Computed values

Formula & Space group & Theory & Result \\
\hline
LaYTe2 & R-3m & r2SCAN+rVV10 & width of hyperbolic range 0.00 eV; mean interband ε2 from 800 to 2500 nm 3.1 \\
Cd$_2$Hg$_2$Se$_3$Te & P3m1 & r2SCAN meta-GGA & energy of formation -0.4 eV per atom \\